crystal; space group; method; result
NiBi2; C2/m; DFT-r2SCAN; "energy above hull (E_hull) 21 meV per atom; cohesive energy 3.05 eV per atom; DOS(EF) 0.46 per eV per atom; unenhanced Sommerfeld coefficient γ 3.27 mJ/(mol K²); crystallographic density Dx 10.94 g/cm³; formation energy E_f calculated with spin–orbit coupling (SOC) 0.072 eV per atom"
tetragonal Bi1 Ca1 Mg2 N1; P4/mmm, #123; DFT-r2SCAN; "energy above hull (E_hull) 102 meV per atom; cohesive energy 3.32 eV per atom; DOS(EF) 0.001 per eV per atom; unenhanced Sommerfeld coefficient γ 0.015 mJ/(mol K²); crystallographic density Dx 5.41 g/cm³; formation energy E_f calculated with spin–orbit coupling (SOC) -0.795 eV per atom"
tetragonal Au1 Ba1 P1 Ru1; P4/nmm, #129; DFT-r2SCAN; "energy above hull (E_hull) 83 meV per atom; cohesive energy 4.69 eV per atom; DOS(EF) 0.36 per eV per atom; unenhanced Sommerfeld coefficient γ 3.36 mJ/(mol K²); crystallographic density Dx 8.45 g/cm³; formation energy E_f calculated with spin–orbit coupling (SOC) -0.895 eV per atom"
orthorhombic B6 Ta1 Ti4; Cmmm, #65; DFT-r2SCAN; "energy above hull (E_hull) 41 meV per atom; cohesive energy 6.73 eV per atom; DOS(EF) 0.41 per eV per atom; unenhanced Sommerfeld coefficient γ 10.6 mJ/(mol K²); crystallographic density Dx 6.52 g/cm³; formation energy E_f calculated with spin–orbit coupling (SOC) -0.921 eV per atom"
NbNiCuAl; F-43m; DFT-r2SCAN; "energy above hull (E_hull) 76 meV per atom; cohesive energy 4.94 eV per atom; DOS(EF) 0.54 per eV per atom; unenhanced Sommerfeld coefficient γ 5.08 mJ/(mol K²); crystallographic density Dx 7.43 g/cm³"
Sc3Ag2In3; P-62m; DFT-r2SCAN; "energy above hull (E_hull) 37 meV per atom; cohesive energy 3.54 eV per atom; DOS(EF) 0.56 per eV per atom; unenhanced Sommerfeld coefficient γ 10.56 mJ/(mol K²); crystallographic density Dx 6.75 g/cm³"
orthorhombic Ba2 Sn3 Zn1; Fmmm, #69; DFT-r2SCAN; "energy above hull (E_hull) 27 meV per atom; cohesive energy 3.20 eV per atom; DOS(EF) 0.45 per eV per atom; unenhanced Sommerfeld coefficient γ 6.30 mJ/(mol K²); crystallographic density Dx 5.74 g/cm³; formation energy E_f calculated with spin–orbit coupling (SOC) -0.646 eV per atom"
hexagonal Cu6 La1 Sr2; P6/mmm, #191; DFT-r2SCAN; "energy above hull (E_hull) 44 meV per atom; cohesive energy 3.50 eV per atom; DOS(EF) 0.62 per eV per atom; unenhanced Sommerfeld coefficient γ 13.05 mJ/(mol K²); crystallographic density Dx 5.95 g/cm³"